First-principles data

At the r²SCAN level, Ni2ZnGa [Fm-3m] shows a Fermi-level DOS projected onto Ni 3d orbitals (per eV per Ni atom) of 0.65, a Fermi-level DOS projected onto Zn 3d orbitals (per eV per Zn atom) of 0.013, a Fermi-level DOS projected onto Ga 4s orbitals (per eV per Ga atom) of 0.054 and a Fermi-level DOS projected onto Ga 4p orbitals (per eV per Ga atom) of 0.39.
According to r²SCAN, SrPtZnGa2 [I-4m2] has a Fermi-level DOS projected onto Sr 4d orbitals (per eV per Sr atom) of 0.51, a Fermi-level DOS projected onto Pt 5d orbitals (per eV per Pt atom) of 0.35, a Fermi-level DOS projected onto Zn 3d orbitals (per eV per Zn atom) of 0.016, a Fermi-level DOS projected onto Ga 4s orbitals (per eV per Ga atom) of 0.063 and a Fermi-level DOS projected onto Ga 4p orbitals (per eV per Ga atom) of 0.53.
At the r²SCAN level, intermetallic Cu12Au3Ga [P4/mmm, no. 123] shows a Fermi-level DOS projected onto Cu 3d orbitals (per eV per Cu atom) of 0.10, a Fermi-level DOS projected onto Au 5d orbitals (per eV per Au atom) of 0.087, a Fermi-level DOS projected onto Ga 4s orbitals (per eV per Ga atom) of 0.12 and a Fermi-level DOS projected onto Ga 4p orbitals (per eV per Ga atom) of 0.44.
According to r²SCAN, Co2RuIr2 [P-3m1] has a Fermi-level DOS projected onto Co 3d orbitals (per eV per Co atom) of 0.63, a Fermi-level DOS projected onto Ru 4d orbitals (per eV per Ru atom) of 1.09 and a Fermi-level DOS projected onto Ir 5d orbitals (per eV per Ir atom) of 0.72.
At the r²SCAN level, intermetallic Co3Ni3Ir [P63/m, no. 176] shows a Fermi-level DOS projected onto Co 3d orbitals (per eV per Co atom) of 0.79, a Fermi-level DOS projected onto Ni 3d orbitals (per eV per Ni atom) of 0.95 and a Fermi-level DOS projected onto Ir 5d orbitals (per eV per Ir atom) of 0.37.
According to r²SCAN, Ta4SiC2P [P-6m2, no. 187] has a Fermi-level DOS projected onto Ta 5d orbitals (per eV per Ta atom) of 0.40, a Fermi-level DOS projected onto Si 3p orbitals (per eV per Si atom) of 0.11, a Fermi-level DOS projected onto C 2p orbitals (per eV per C atom) of 0.063 and a Fermi-level DOS projected onto P 3p orbitals (per eV per P atom) of 0.074.
According to r²SCAN, intermetallic Ba4Au3 [C2/m, no. 12] has a Fermi-level DOS projected onto Ba 5d orbitals (per eV per Ba atom) of 0.69 and a Fermi-level DOS projected onto Au 5d orbitals (per eV per Au atom) of 0.020.
According to r²SCAN, BaCaB12 (barium calcium boride) [Fm-3m, no. 225] has a Fermi-level DOS projected onto Ba 5d orbitals (per eV per Ba atom) of 0.021, a Fermi-level DOS projected onto Ca 3d orbitals (per eV per Ca atom) of 0.016 and a Fermi-level DOS projected onto B 2p orbitals (per eV per B atom) of 0.010.